DFT results

In6MgLa5 in Immm
functional: r²SCAN
n(La 5d) per atom summed over filled states: 2.2
occupied La 5d band centre relative to EF: -1.81 eV
n(La 4f) per atom summed over filled states: 0.1
occupied La 4f band centre relative to EF: -1.00 eV
n(In 5s) per atom summed over filled states: 1.2
occupied In 5s band centre relative to EF: -5.40 eV

ErCuS2 in Pnma, S vacancy, site 4c at 0.3 0.25 0.26
functional: r²SCAN with HSE06 band edges
remark: further charges may be stable
free-to-bound emission linewidth at 300 K (hole capture in charge state +1): 0.47 eV